Crystal, Symmetry, Functional, Result
MoVSe₅, "I4mm, no. 107", PET-OMAD-S (machine-learned potential), volume of the conventional unit cell 481.7 Å³; number of atoms in the cell 14
Ag₄NiSc₅, "P4/mmm, no. 123", r²SCAN, volume of the conventional unit cell (10 atoms) 190.2 Å³
Ga₂BaO₃S, "Imm2, no. 44", HSE, volume of the conventional unit cell (Z = 4) 491.4 Å³
Ni₃Co₃FeMn, "C2/m, no. 12", SevenNet-0 (machine-learned potential), unit-cell volume 177.1 Å³; number of formula units Z 2; volume per atom 11.07 Å³
Sr3TiAl2O9, P-3m1, MACE-MPA-0 (machine-learned potential), volume of the conventional unit cell 174.9 Å³; number of atoms in the cell 15; volume per atom 11.66 Å³
MnPd3Ni4, Immm, MACE-MPA-0 (machine-learned potential), unit cell volume (Z = 2) 209.4 Å³; volume per atom 13.09 Å³
Pd₄Hf₃Si₄, "Immm, no. 71", r2SCAN+SOC, conventional cell volume (22 atoms) 348.6 Å³
Bi₂AgNaS₄, "C2, no. 5", r²SCAN, unit cell volume 376.5 Å³; number of formula units Z 2; volume per atom 23.53 Å³
FeK₂GeTe₄, "I4̄2m, no. 121", GGA-PBEsol, volume of the unit cell 496.3 Å³; number of formula units Z 2
Cu₆Cs₄O₅, "P6₃/m, no. 176", r2SCAN+U, volume of the conventional unit cell 665.1 Å³; number of atoms in the cell 30
γ-silver iodide, -, revPBE, cell volume (Z = 4) 307.1 Å³
CoTaSi, "Pnma, no. 62", r²SCAN, conventional cell volume (Z = 4) 156.6 Å³
MoTi₃CN, "Imm2, no. 44", GGA-PBEsol, unit-cell volume 150.4 Å³; number of atoms in the cell 12
BaMg2Ge2, I4/mmm, GGA-PBEsol, unit-cell volume (Z = 2) 242.0 Å³; volume per atom 24.20 Å³
Mg₃CdS₂Te₂, "Pm, no. 6", AM05+U, volume of the conventional unit cell (8 atoms) 226.7 Å³
In₃Rh₂La₃, "P6̄2m, no. 189", GGA-PBEsol, cell volume 197.4 Å³; number of atoms in the cell 8
SOD-zinc oxide, -, r2SCANh, volume of the conventional unit cell 172.8 Å³; number of formula units Z 6; volume per atom 14.40 Å³
GaIr, "P6₃/mmc, no. 194", r²SCAN, volume of the unit cell (Z = 2) 62.75 Å³
CdIn2S4, P-42m, HSE, unit-cell volume (7 atoms) 184.0 Å³
Zn2AuO3, P2/m, r²SCAN, volume of the unit cell (12 atoms) 151.7 Å³
IrNiSi, "F4̄3m, no. 216", r²SCAN, conventional cell volume (Z = 4) 161.2 Å³
MoTiCN, "R3m, no. 160", r²SCAN, "unit cell volume (hexagonal axes, Z = 3) 120.4 Å³; volume per atom 10.04 Å³"
WO3, I41md, r2SCAN+U, unit cell volume (32 atoms) 547.5 Å³; volume per atom 17.11 Å³
Zn₅Cd₃Se₄Te₄, "R3m, no. 160", Stillinger-Weber (force field), unit cell volume (hexagonal axes) 1308 Å³; number of formula units Z 3
Co5GaS8, F-43m, r²SCAN, conventional cell volume 864.1 Å³; number of formula units Z 4; volume per atom 15.43 Å³
V₈Ni₂O₁₅, "C2/c, no. 15", r2SCAN+U, volume of the conventional unit cell 995.0 Å³; number of formula units Z 4
NiRh₃La₂, "R3̄m, no. 166", HSE12s, "unit cell volume (hexagonal axes, 18 atoms) 320.0 Å³; volume per atom 17.78 Å³"
CdZn4S2Te3, Cm, GGA-PBEsol, cell volume V (20 atoms) 505.2 Å³
RhPtSb4, P21/c, r²SCAN, volume of the conventional unit cell (12 atoms) 270.6 Å³
Zn₂Mg₂S₃Se, "R3m, no. 160", PET-OMAD-S (machine-learned potential), conventional cell volume (hexagonal axes) 519.1 Å³; number of atoms in the cell 24; volume per atom 21.63 Å³
klockmannite copper(II) selenide, -, r2SCAN-L, volume of the unit cell 242.9 Å³; number of formula units Z 6
AlGaIn₂As₄, "P3m1, no. 156", BEEF-vdW, cell volume 216.0 Å³; number of formula units Z 1